Simulation summary

Crystal	Space group	Theory	Decomposition energy per H$_2$ released [eV per molecule]	Mass of H$_2$ liberated in step 1 per unit mass of starting material [%]
W$_2$Mg$_3$H$_{18}$	P$\bar{3}$	r²SCANh	0.17	2.64